Calculations on the 155Gd Mössbauer spectrum of Gd(SeO3)F (space group P-1) with DFT-r2SCAN yield a gadolinium isomer shift δIS (rel. to source in SmPd₃ matrix) of 0.56 mm/s, an e²qQ for Gd of 1.51 mm/s, an EFG Vzz (Gd) of 3.44 ×10²¹ V/m² and an electric field gradient asymmetry η at the gadolinium nucleus of 0.87.
Calculations on the 155Gd Mössbauer spectrum of orthorhombic Gd(OH)₂Cl (space group Pnma, orthorhombic) with r2SCAN+rVV10 yield a gadolinium isomer shift δIS (rel. to source in SmPd₃ matrix) of 0.56 mm/s, an e²qQ for Gd of 7.42 mm/s, an EFG Vzz (Gd) of 16.8 ×10²¹ V/m² and an electric field gradient asymmetry η at the gadolinium nucleus of 0.03.
With DFT-r2SCAN, we obtain for the 155Gd Mössbauer spectrum of Gd2YMg3AuGa2 (space group Amm2) a gadolinium isomer shift δIS (rel. to source in SmPd₃ matrix) of 0.38 mm/s, an e²qQ for Gd of -3.91 mm/s, an EFG Vzz (Gd) of -8.89 ×10²¹ V/m² and an electric field gradient asymmetry η at the gadolinium nucleus of 0.82.